DFT results

ThMn<sub>3</sub>NiP<sub>12</sub> (R-3, rhombohedral) (double counting: fixed, bands: r2scan, kelvin: 600) was studied in r²SCAN+DMFT at 600 K with a fixed double counting (remark: with mostly assumed scattering), where its κ<sub>el</sub> (DMFT, PM phase, T = 600 K) equals 3.6 W/(m·K).